r²SCAN gives LaCaC4 (No. 141) a difference in reflectivity between polarization directions at a wavelength of 555 nm of 53 points.